First-principles data

film of zinc-blende BeTe(110) on tetragonal BaCu2O2(100)
functional: r²SCAN+rVV10
work of separation (WoS): 0.375 J m⁻²
shortest interatomic distance across the interface: 2.37 Å
interface dipole Δ: 0.395 eV

tetragonal Al7AuSr2 (#115)
functional: DFT-r2SCAN
mass density: 4.29 g/cm^3
signed distance to the hull of all other phases (positive above): 44 meV per atom
cohesive energy: 3.58 eV atom⁻¹
N(EF): 0.23 per eV per atom

tetragonal Al2AgCr (#99)
functional: DFT-r2SCAN
maximum atomic magnetic moment μ_max: 3.17 μ_B
magnetization: 0.00 T
absolute spin polarisation at the Fermi level: 2 %
energy of the lowest non-ferromagnetic order relative to the ferromagnetic state: -186 meV per magnetic atom

tetragonal ZnNi3La2As4 (#115)
functional: DFT-r2SCAN
imaginary part of the interband dielectric function at 3 eV: 13
imaginary part of the interband dielectric function at 5 eV: 9.0

monoclinic calcium metasilicate (CaSiO3) (#15)
functional: r²SCAN shifted to the HSE06 gap
index of refraction at 589 nm along a principal axis tilted 35° from a: 1.65
refractive index nb at 589 nm: 1.67
refractive index at 589 nm at 49° to the c axis: 1.69
measured: CaSiO3 (pseudowollastonite, C2/c): refractive index 1.61 (at 589 nm, in the basal plane)

orthorhombic Al3Ni5Si2 (#63)
functional: DFT-r2SCAN
bare conduction-electron plasma energy Ep: 4.69 eV
lowest principal unscreened plasma frequency: 3.04 eV
lowest volume plasmon energy Ep: 18.78 eV
negative of the ratio of the real to the imaginary part of the permittivity at 633 nm: 0.21
solar absorptivity of the opaque material: 44 %
daylight transmission at 10 nm thickness: 39 %

(001)-oriented clinopyroxene ScNaGe2O6 surface, 8.0 Å thick layer
functional: BEEF-vdW
surface IP: 6.04 eV

orthorhombic BeV2Si3 (#20), spin-orbit: if heavy
functional: r²SCAN with the coupling to phonons
Sommerfeld coefficient γ (r2SCAN, SOC-corrected where applicable): 7.62 mJ/(mol K²)